compound  symmetry  system  theory  result
Sc3HfSi8  Pmm2  -  DFT-r2SCAN  hafnium electric field gradient (Vzz) 2.78 ×10²¹ V/m²; η of the EFG at Hf 0.58; Hf NQCC (absolute value) 227 MHz; highest ν_NQR(Hf) 46.9 MHz
GdTaSi  P4/nmm  -  DFT-r2SCAN  ⟨V_Bader⟩(Gd) 20.1 Å³; ⟨V_Bader⟩(Ta) 17.7 Å³; ⟨V_Bader⟩(Si) 25.3 Å³
Pb2UTeO8  P21/c  -  DFT-r2SCAN  cv at 298 K 0.264 kJ/(kg K)
CuInMo2O8  C2/c  -  HSE06 + SOC  intrinsic carrier concentration at 600 K 5.9e+15 per cm³; intrinsic carrier concentration at 900 K 4.8e+17 per cm³
Ag3AsS4  Pmn21  (010) face, outermost layer 2 S, subsurface 2 Ag  DFT-r2SCAN  half the trace of the surface stress tensor (tensile positive) 0.3 N/m
C32H28F6N8O4Zn  P-1  V_F, 2i site at (0.5, 1.0, 0.66), in equilibrium with the host's decomposition products  r2SCAN+rVV10 with HSE06 band edges  formation energy in the +1 charge state with the Fermi level at the valence band maximum -0.24 eV; formation energy in the 0 charge state with the Fermi level at the valence band maximum 0.69 eV; formation energy in the -1 charge state with the Fermi level at the valence band maximum 4.45 eV
MoTe2(001) (P21/m)/MgGeN2(100) (Pna21) interface  -  -  r2SCAN+rVV10  shortest nearest-neighbor distance across the interface 3.01 Å; interface dipole 0.11 eV
SrAl3Si  I4mm  -  DFT-r2SCAN  bulk modulus B0 61 GPa
BaSm2PdO5  P4/mbm  at 600 K  DFT-r2SCAN  κL ∥ a (within one 100 nm grain) 1.6 W/m·K; lattice contribution to the thermal conductivity along b within one grain of size 100 nm 1.6 W/m·K; c-axis κph within one 100 nm crystallite 1.9 W/m·K
Sc2Se3  P21/m  -  r2SCAN+rVV10  elastic stiffness constant C11 78.8 GPa; elastic stiffness constant C12 25.4 GPa; elastic stiffness constant C13 29.9 GPa; elastic stiffness constant C22 110 GPa; elastic stiffness constant C23 27.1 GPa; elastic stiffness constant C33 89.8 GPa
FeCo2Ni  P4/mmm  (001) surface  DFT-r2SCAN  surface energy γ 2.57 J m⁻²
Ag3CuAu2Sn2  Amm2  -  DFT-HSE06  theoretical band-gap energy 0.00 eV
Ba4AgAuO6  Cmcm  at a pressure of 20 GPa  M08-SO  theoretical Eg^dir 5.432 eV
MoVS2Se2  P-6m2  -  HSE06+D3(BJ)  average volume per atom 17.6 Å³/atom
Sr2Rh4Bi3Sb  P-4m2  -  DFT-r2SCAN  magnetic moment per atom 0.00 μB per atom
Cs5KS6  Amm2  -  DFT-r2SCAN  enthalpy of formation -1.13 eV per atom